DFT results

compound	symmetry	functional	remark	result
alpha-Cs3Sb2Cl9	P321	DFT (r2SCAN)	-	unit cell volume (Z = 1) 476.3 Å³; volume per atom 34.02 Å³
Ru2P	Fm-3m	DFT (PBEsol)	-	volume of the unit cell (Z = 4) 165.4 Å³
Hg2PbSe6Zn3	Pmm2, #25	DFT (r2SCAN)	-	unit cell volume (Z = 1) 327.7 Å³; volume per atom 27.31 Å³
KMgP	P4/nmm	DFT (r2SCAN)	-	cell volume 149.2 Å³; number of atoms in the cell 6
hexagonal H3O3Sm	-	PET-OMat-S (machine-learned potential)	-	unit-cell volume 132.1 Å³; number of atoms in the cell 14
Bi2O4Ti5	I4/mmm, #139	DFT (r2SCAN)	-	unit cell volume (22 atoms) 358.6 Å³
BaF10La2Sr	C2, #5	HISS+SOC	-	volume of the conventional unit cell 445.1 Å³; number of atoms in the cell 28
NbU2	I4/mmm, #139	DFT (PBEsol)	-	volume of the conventional unit cell 114.6 Å³; number of formula units Z 2
Sr2NiMoO6	I4/m	DFT (r2SCAN)	-	cell volume (Z = 2) 242.2 Å³
Pd2Si	Fm-3m	DFT (PBEsol)	-	unit-cell volume 181.1 Å³; number of atoms in the cell 12
hcp yttrium	-	PBE+D3	-	conventional cell volume (2 atoms) 63.02 Å³
Al3Sc3Si2Zn	P-62m, #189	DFT (r2SCAN)	-	cell volume V (Z = 1) 154.2 Å³; volume per atom 17.13 Å³
La2RhSi	Amm2, #38	r2SCAN+rVV10	-	cell volume (8 atoms) 197.7 Å³; volume per atom 24.71 Å³
Sr2RhAg2	C2/m	DFT (r2SCAN)	-	unit cell volume 526.4 Å³; number of formula units Z 4; volume per atom 26.32 Å³
Sr2ZrNbO6	P4/mmm	SevenNet-l3i5 (machine-learned potential)	-	cell volume 142.2 Å³; number of formula units Z 1
CdCo2La4Zn2	P2/m, #10	DFT (r2SCAN)	-	unit cell volume 216.5 Å³; number of atoms in the cell 9
Cr4MnVO8	F-43m	PW91	not the ground state	volume of the unit cell 603.3 Å³; number of atoms in the cell 56
CoNiPt	P3112, #151	DFT (r2SCAN)	-	unit cell volume 111.4 Å³; number of formula units Z 3
C4PbSi3	P3m1, #156	PET-OMat-S (machine-learned potential)	-	volume of the conventional unit cell 98.66 Å³; number of formula units Z 1
Co2FeNi	I-4m2, #119	PET-OMat-S (machine-learned potential)	-	cell volume V (Z = 2) 88.33 Å³
FeNa2O8S2	C2/c, #15	DFT (r2SCAN)	-	unit-cell volume 626.1 Å³; number of atoms in the cell 52
Al11Se16	P-4m2, #115	DFT (r2SCAN)	-	unit cell volume 586.2 Å³; number of atoms in the cell 27
AuGaSe2	P42/m	PBEsol+D3	-	conventional cell volume (8 atoms) 214.2 Å³; volume per atom 26.77 Å³
C3Na2O7	P-1, #2	DFT (PBEsol)	-	conventional cell volume (24 atoms) 362.2 Å³; volume per atom 15.09 Å³